Computed values

## Pd5Ni5Co2 (No. 12)
DFT-r2SCAN results
volume of the unit cell: 301.7 Å³
number of atoms in the cell: 24